formula, space group, case, method, remark, result
PdTiGe, P-6m2, -, SevenNet-l3i5 (machine-learned potential), without LO-TO splitting, highest zone-center phonon 237 cm-1
Ca4CuAl3, Pmm2, -, r²SCAN, -, mean Bader charge (Ca) 1.32 e; mean Bader charge (Cu) -1.88 e; mean Bader charge (Al) -1.13 e
TiDySbO6, P312, -, HSE06, 4f levels left out, theoretical band gap 4.71 eV
In6Se7, P21/m, temp. 300 K, r²SCAN+rVV10, -, median free path (heat carriers) 4.1 nm; median speed (heat carriers) 1.2 km/s; median lifetime (heat carriers) 3.4 ps
Sr3Zn2Ga3, Cmcm, -, r²SCAN, -, colour CIELAB (L*) 78; colour CIELAB (a*) 0.00; colour CIELAB (b*) 5; colour CIELAB (C*) 5
RbC4N5, P21/c, -, r²SCAN, -, bulk modulus 13 GPa
MoCu2Se4, I-42m, -, r²SCAN + SOC, "The undoped crystal's own electrons and holes change the coefficient by 10 μV/K or more up to 10¹⁸ per cm³ at 900 K, and the second set's often at heavier doping and lower temperature too. Those values hang on the gap, and on giving electrons and holes the same relaxation time. r2SCAN usually makes a gap too narrow. HSE06 gives these bands a gap of 1.51 eV", undoped conductivity over relaxation time (600 K) 0.00061 ×10¹⁸ per Ω m s; undoped conductivity over relaxation time (900 K) 0.029 ×10¹⁸ per Ω m s
AlPtTi, P-62m, -, r²SCAN, -, quadrupole coupling size (Al) 4.91 MHz; highest NQR line (Al) 1.47 MHz
film of Ni(001) on C-terminated WC(0001), -, -, r²SCAN+rVV10, this method failed its lab check, work of separation 6.58 J/m²; work of adhesion (at most twice the metal's surface energy) 5.83 J/m²; contact angle 0 degrees
ZnNa2Ge2Se6, I4/mcm, -, r²SCAN+rVV10, -, distance to the next valence band 0.00 eV
Ca3Ag2Zn9, Immm, -, r²SCAN, -, field gradient Vzz (Ag) 7.64 ×10²¹ V/m²; field gradient's asymmetry (Ag) 0.41
Cs2ZnPb, Cmcm, temperature: 300, Boltzmann equation in r²SCAN, -, "mean lattice thermal conductivity in r2SCAN at 300 K 0.35 W/(m K); lattice thermal conductivity in its worst direction at 300 K by the Boltzmann equation in r2SCAN 0.31 W/(m K); ratio of the best direction's lattice thermal conductivity to the worst's at 300 K by the Boltzmann equation in r2SCAN 1.26; mean width of the phonons, as a share of their frequency, at 300 K by the Boltzmann equation in r2SCAN 5.60 %; share of the lattice thermal conductivity that is tunnelling between modes at 300 K by the Boltzmann equation in r2SCAN 17.00 %"
Ag2Zn6B, Fm-3m, -, PET-MAD-S 1.6 (machine-learned potential), -, formation energy 0.16 eV/atom
Cd2Zn2Y2Mg, P-1, -, r²SCAN+SOC, -, density of states within about 0.4 eV of the Fermi level 0.546 states/eV per atom
Sn4InTe5, R-3m, -, r²SCAN+rVV10, -, elastic constant (C11) 77.7 GPa; elastic constant (C12) 25.2 GPa; elastic constant (C13) 36.6 GPa; elastic constant (C33) 67.5 GPa; elastic constant (C44) 39.9 GPa; elastic constant (C14) 18.9 GPa
IrSrGe, P4/nmm, -, r²SCAN+rVV10, -, energy above hull 17 meV/atom; cohesive energy 5.18 eV/atom; density 8.15 g/cm³; formation energy with spin-orbit coupling -0.633 eV/atom